{"compound": "plumboselite (Pb3O2(SeO3))", "method": "r2SCAN+rVV10", "c_v at 298 K [kJ/(kg K)]": 0.240}
{"compound": "half-Heusler HfIrSb", "method": "r2SCAN meta-GGA", "elastic tensor component C11 [GPa]": 265, "elastic tensor component C12 [GPa]": 122, "elastic tensor component C44 [GPa]": 83.3}
{"compound": "KSbClF3", "space_group": "Pbca, #61", "method": "r2SCAN meta-GGA", "u_rms(K) along a at 298 K [angstrom]": 0.161, "√⟨u_b²⟩ of K at 298 K [angstrom]": 0.154, "rms vibrational amplitude of potassium in the c direction at 298 K [angstrom]": 0.168, "u_rms(Sb) along a at 298 K [angstrom]": 0.133, "√⟨u_b²⟩ of Sb at 298 K [angstrom]": 0.139, "rms vibrational amplitude of antimony in the c direction at 298 K [angstrom]": 0.135}
{"compound": "TiAlO3", "space_group": "R-3, #148", "method": "PET-OMat-S (machine-learned potential)", "lowest zone-center optical phonon frequency (negative if imaginary) [cm^-1]": 181.4}
{"compound": "TmAg3Cl6", "space_group": "R-3, #148", "method": "r2SCAN meta-GGA", "bulk elastic modulus [GPa]": 26}
{"compound": "Hf2Ti2In", "space_group": "Pmmm, #47", "system": "under biaxial strain of +2% in the (001) plane, other dimensions fixed", "method": "PET-OMAD-S (machine-learned potential)", "ΔE vs. the undeformed cell [meV/atom]": 10.24, "mean in-plane stress (negative in compression) [GPa]": 4.047}
{"compound": "1L GeSe supported on Ru (11-20)", "method": "r2SCAN+rVV10 with HSE06 band edges", "remark": "the sheet didn't stay whole; this method failed a lab check: a barrier's change between two contacts, against spectra", "n-type barrier height [eV]": 0.873, "p-type barrier height [eV]": 0.997}
{"compound": "WMoRh4", "space_group": "C2/m, #12", "method": "r2SCAN meta-GGA", "Re ε_r at 633 nm wavelength": -3.1, "imaginary dielectric function ε_2(633 nm)": 44}
{"compound": "SrIr2Sn2", "space_group": "P4/nmm, #129", "method": "r2SCAN meta-GGA", "reflectivity at 450 nm [%]": 47, "reflectivity at 550 nm [%]": 54, "reflectivity at 633 nm [%]": 57, "reflectivity at 650 nm [%]": 59}
{"compound": "AgInP2Se6", "space_group": "P-31c, #163", "method": "r2SCAN+rVV10 shifted to the HSE06 gap", "n(0)": 2.82, "high-frequency dielectric constant ε_∞": 7.95, "real part of the complex refractive index at 589 nm": 3.18, "double refraction at long wavelengths": 0.356, "refractive-index anisotropy at 589 nm": 0.519, "direct absorption onset at α = 1 μm⁻¹ [eV]": 2.09}
{"compound": "Sc3HfAs4", "space_group": "Cmmm, #65", "method": "r2SCAN meta-GGA", "N(E_F) including spin-orbit coupling [per eV per atom]": 0.22}
{"compound": "In5GaAsPSb4", "space_group": "Cm, #8", "system": "+0.5% [100] uniaxial strain", "method": "GGA-PBEsol", "lowest zone-center optical phonon frequency (negative if imaginary) [cm^-1]": 30.55}